Simulation summary

primitive tetragonal Rh$_4$YB$_4$, (101) face, outermost layer a half layer of Y, subsurface B / r2SCAN / vacuum work function 3.74 eV
Mo$_4$Ta$_3$, film, in (001) orientation,, film thickness ~11 Å, {100}-oriented with respect to the parent cubic axes, Nb in place of the outermost Mo / MS-PBEl / vacuum work function 3.91 eV